First-principles data

| Compound | Symmetry | Case | Functional | Result |
|---|---|---|---|---|
| orthorhombic MoNiPt2 | Pmmm | - | r2SCAN | field gradient Vzz (Mo) 3.08 ×10²¹ V/m²; quadrupole coupling size (Mo) 1.64 MHz; highest NQR line (Mo) 0.451 MHz; field gradient Vzz (Ni) 4.35 ×10²¹ V/m²; field gradient's asymmetry (Ni) 0.50 |
| Zr2Cr4Si5 | Ibam | (110) surface, ending in Si over Si | r2SCAN | work function 5.05 eV |
| orthorhombic Lu2Te3 | Fddd | - | r²SCAN+rVV10 | elastic constant (C11) 65.4 GPa; elastic constant (C12) 17.0 GPa; elastic constant (C13) 25.7 GPa; elastic constant (C22) 90.4 GPa; elastic constant (C23) 13.8 GPa; elastic constant (C33) 79.4 GPa |
| monoclinic Cu2Al2Te3Se | C2 | - | r²SCAN+rVV10 | highest phonon frequency 354 cm-1; highest longitudinal phonon frequency at gamma 352 cm-1; mean phonon frequency 167 cm-1; Debye temperature of the mean phonon frequency 320 K; widest phonon gap 101 cm-1; zero point energy 31.0 meV/atom |